[r2SCAN with HSE06 band edges] walstromite (Ca2BaSi3O9), F atom occupying an O lattice site, lattice site 2i, frac. coords [0.4, 0.11, 0.23]: emission FWHM at 300 K for hole capture in charge state -1 = 0.83 eV
[r2SCAN+rVV10 with HSE06 band edges] SrS3 in Aea2, Br atom occupying a S lattice site, 8b position, fractional coordinates 0.14, 0.17, 0.64 (remark: further charges may be stable): full width at half maximum of the emission band at 300 K for electron capture at charge 0 = 0.40 eV
[HSE] rutile SnO2, Cd atom occupying a Sn lattice site (remark: further charges may be stable): full width at half maximum of the emission band at 300 K for electron capture at charge -1 = 0.52 eV
[r2SCAN with HSE06 band edges] Dy2OS2 in P2_1/c, vacant O site (remark: further charges may be stable): full width at half maximum of the emission band at 300 K for electron capture at charge +2 = 0.45 eV